Calculated properties

trivanadium tetrasulfide [P6_3/m, no. 176], substitutional C on the S site (4-fold site), substitution level 1/16
functional: PBEsol
substitution energy: 3.3 eV

thallium(I) hexafluorosilicate [Fm-3m, no. 225]
functional: r2SCAN
distance to the next valence band: 0.10 eV

CuZn2GaS4 [I-42m]
functional: Boltzmann equation in r2SCAN+rVV10
share of the lattice thermal conductivity that is tunnelling between modes at 300 K by the Boltzmann equation in r2SCAN: 1.00 %
ratio of the best direction's lattice thermal conductivity to the worst's at 300 K by the Boltzmann equation in r2SCAN: 1.06
lattice thermal conductivity in its worst direction at 300 K by the Boltzmann equation in r2SCAN: 17.21 W/(m K)
mean width of the phonons, as a share of their frequency, at 300 K by the Boltzmann equation in r2SCAN: 1.90 %
mean lattice thermal conductivity in r2SCAN with dispersion forces at 300 K: 17.57 W/(m K)

CeInPt4 [F-43m, no. 216], (001) in-plane biaxial strain of -1%
functional: PET-OMat-S (machine-learned potential)
volume: 19 Å³ per atom

Au4BaCaMg2 [R-3m, no. 166]
functional: r2SCAN
resistivity times mean free path along worst axis: 36.0 ×10⁻¹⁶ Ω m²

InLaTe2 [R3m, no. 160], ε_[11-20] = +1%, uniaxial
functional: PBEsol
lowest optical phonon at the zone centre (negative if imaginary): 51.47 cm⁻¹

NaLi3U2Se6 [C2/m]
functional: r2SCAN
states at Fermi level with spin-orbit coupling: 0.43 per eV per atom

zinc molybdenum oxide [C2/m, no. 12]
functional: r2SCAN
electron effective mass: 3.50 electron masses

TiAg3Au12 [P4/mmm]
functional: r2SCAN
sizes of spin moments (with spin-orbit coupling, Ti): 0.92 μB

C16H11AgN4O3 [P-1, no. 2]
functional: r2SCAN+rVV10
mean Bader charge (Ag): 0.66 e
mean Bader charge (C): 0.18 e
mean Bader charge (O): -0.59 e
mean Bader charge (N): -0.76 e
mean Bader charge (H): 0.11 e

BaLa2Se4 [I-42d, no. 122], mobile electrons
functional: r2SCAN with spin–orbit coupling
highest power factor over relaxation time (300 K): 17 ×10¹⁰ W/(m K² s)
highest power factor over relaxation time (600 K): 35 ×10¹⁰ W/(m K² s)
highest power factor over relaxation time (900 K): 43 ×10¹⁰ W/(m K² s)

C-type scandium(III) oxide, substitutional Mg on the Sc site, Wyckoff 24d, x = 0.29, y = 0, z = 0.25
functional: r2SCAN with HSE06 band edges
unpaired electrons (charge +1): 0.00
unpaired electrons (charge 0): 1
unpaired electrons (charge -1): 0.00

Al4NP2As [Pmm2], +1% uniaxial strain along [001], other dimensions held
functional: LDA
computed smallest direct gap: 0.735 eV

strontium magnesium tantalate [P-3m1, no. 164], (01-12) face, a half-occupied layer of O termination above SrTaO, from the bulk band edges
functional: HSE06
surface ionization energy: 6.6 eV

Cr2GeMnS6 [R3, no. 146]
functional: r2SCAN
magnetic moment: 0.1 μB per atom

La12Co6Cu [Im-3]
functional: PBEsol+DMFT at 600 K with a fixed double counting, paramagnetic
paramagnet's gap by DMFT: 0.0 eV
mass enhancement by DMFT: 1.14
electronic heat capacity coefficient γ by DMFT, per formula unit: 64.3 mJ/(mol K²)
largest instantaneous local moment along one axis by DMFT: 1.45 μB
paramagnet's largest lasting local moment along one axis by DMFT: 0.17 μB

Ag2Pd5Sc, film, in (100) orientation,, ~8 Å thick ({110} of the parent tetragonal lattice)
functional: PBEsol
density of states within about 0.2 eV of the Fermi level: 0.568 states/eV per atom

SiS2-type beryllium dibromide
functional: PBE
formation energy: -1.0 eV per atom
measured: formation enthalpy -356 kJ/mol (298 K)

NSnTi3 [Pm-3m, no. 221], double counting: fixed, bands: r2scan, kelvin: 600
functional: r2SCAN+DMFT at 600 K with a fixed double counting
magnetic ions' share of the states at the poorer edge of the gap by DMFT, taken as 0 if there is no gap or a wide band sets it: 0.00 %

C10H9BrN4S [P-1, no. 2]
functional: r2SCAN+rVV10
volume: 11 Å³ per atom

CHf2N2Nb [I4mm, no. 107], substitutional Zr on the Hf site (next to 4 C and 2 N), substitution level 1/10
functional: optB88-vdW
density of states within about 0.4 eV of the Fermi level: 0.317 states/eV per atom

Al7Ba3Mg2 [C2/m, no. 12], neutral H at an interstitial site, 36-atom supercell
functional: r2SCAN+rVV10
density of states within about 0.4 eV of the Fermi level: 0.405 states/eV per atom

SrYAgSn [F-43m]
functional: r2SCAN
formation energy: -0.5 eV per atom

GaAs(110) (F-43m) with a Ga2AsP(100) (P-4m2) [zincblende (110)] overlayer
functional: HSE06
remark: not checked against measurements
valence offset (film less substrate): -0.23 eV
conduction offset (film less substrate): 0.20 eV

GeSi2W6 [P-62m, no. 189]
functional: LDA
density of states within about 0.2 eV of the Fermi level: 0.599 states/eV per atom

Ni9O10Zn [P-1, no. 2]
functional: r2SCAN+U
nearest neighbours (Ni–O): 2.08 Å
nearest neighbours (Zn–O): 2.11 Å

GaSbZr2 [P2_1/m, no. 11]
functional: r2SCAN
unscreened plasma energy of free electrons: 2.86 eV
least unscreened plasma energy over polarisations: 2.70 eV
lowest plasmon: 16.51 eV
sunlight absorbed by an opaque piece: 47 %
daylight through a 10 nm film: 27 %
width of hyperbolic range: 0.00 eV

lithium azide [R-3m, no. 166]
functional: mBEEF
remark: doubtful
hole mass (harmonic mean over directions): 2.148 m_e

Zr2CoZn [P4/mmm]
functional: r2SCAN
density of states within about 0.4 eV of the Fermi level: 0.634 states/eV per atom
largest spin moment on one atom: 1.587 μB

FeLuSi [Cmcm, no. 63]
functional: r2SCAN
remark: doubtful: it relaxed to a cell whose proportions differ from the given one's by over 8%
lowest optical phonon at the zone centre (negative if imaginary): 102.1 cm⁻¹

Ag9Pt [Pmmm, no. 47]
functional: HSE06
computed band gap: 0.0 eV

FeKLa2O6 [R-3, no. 148]
functional: PBEsol
electron effective mass: 1.69 electron masses